Calculated properties

We ran r2SCAN on Al4PSb3 (Amm2) and found that its volume of the unit cell is 432.4 Å³ and its number of atoms in the cell is 16.
We ran OFR2 on HfZrSi2As2 (P4mm) and found that its volume of the unit cell is 105.9 Å³ and its number of formula units Z is 1.
When CaLa2Au4Sn3 (P3m1) is calculated with r2SCAN, the volume of the unit cell is 257.1 Å³ and the number of atoms in the cell is 10.
When In2B2PSbAs2 (Pm) is calculated with PBEsol, the volume of the unit cell is 163.3 Å³, the number of formula units Z is 1 and the volume per atom is 20.42 Å³.
When LiYZn4Ge4 (P4mm) is calculated with PBEsol, the volume of the unit cell is 181.7 Å³, the number of atoms in the cell is 10 and the volume per atom is 18.17 Å³.
When Mg4GeSiO8 (P3m1) is calculated with r2SCAN, the volume of the unit cell is 149.1 Å³, the number of formula units Z is 1 and the volume per atom is 10.65 Å³.
When MgZn2O3 (P-3m1) is calculated with r²SCAN+rVV10, the volume of the unit cell (Z = 1) is 57.17 Å³ and the volume per atom is 9.528 Å³.
We ran LAK on RbKTiCl6 (I-4) and found that its volume of the unit cell (18 atoms) is 474.3 Å³ and its volume per atom is 26.35 Å³.
When Sc2HfSe4 (Cmmm) is calculated with PET-OMat-S (machine-learned potential), the volume of the unit cell is 316.7 Å³, the number of formula units Z is 2 and the volume per atom is 22.62 Å³.
We ran PBEsol on molybdenum diphosphide (MoP2) (C2/m) and found that its volume of the unit cell is 171.7 Å³, its number of atoms in the cell is 12 and its volume per atom is 14.31 Å³.
When CrPt5 (P-62m) is calculated with TM (remark: not the ground state), the volume of the unit cell (Z = 1) is 88.56 Å³.
We ran PBE on ZrTiN2 (P4/mmm) and found that its volume of the unit cell (4 atoms) is 44.00 Å³ and its volume per atom is 11.00 Å³.
When Sc4Cu3AgO8 (Imm2) is calculated with SevenNet-0 (machine-learned potential), the volume of the unit cell (32 atoms) is 426.7 Å³ and the volume per atom is 13.34 Å³.
We ran r2SCAN on Au2CuAl (C2/m) and found that its volume of the unit cell (Z = 4) is 241.9 Å³.
When Cd2PbGeP4 (I-4) is calculated with r2SCAN, the volume of the unit cell is 395.4 Å³ and the number of atoms in the cell is 16.
When defect chalcopyrite magnesium gallium selenide is calculated with LDA, the volume of the unit cell (14 atoms) is 339.2 Å³ and the volume per atom is 24.23 Å³.
When K2GaF5 (P4/mmm) is calculated with HSE06, the volume of the unit cell is 140.4 Å³ and the number of atoms in the cell is 8.
When In3GaPSbAs2 (Pm) is calculated with LDA, the volume of the unit cell is 213.0 Å³ and the number of formula units Z is 1.
We ran r2SCAN on ScIrInAl4 (P4/mmm) and found that its volume of the unit cell is 125.1 Å³ and its number of formula units Z is 1.
When CsBaI3 (Pm-3m) is calculated with PET-OMat-S (machine-learned potential), the volume of the unit cell is 313.2 Å³ and the number of formula units Z is 1.
We ran MACE-MPA-0 (machine-learned potential) on MgRh2Al (Fm-3m) and found that its volume of the unit cell (16 atoms) is 228.8 Å³.
We ran r²SCAN+rVV10 on SbBN2 (P-62m) and found that its volume of the unit cell (Z = 3) is 145.5 Å³.
We ran PBEsol on Ca2Ni4AgSb3 (P-4m2) and found that its volume of the unit cell (Z = 1) is 186.4 Å³.
We ran r2SCAN on magnesium dimolybdate (MgMo2O7) (Pa-3) and found that its volume of the unit cell is 712.0 Å³ and its number of formula units Z is 4.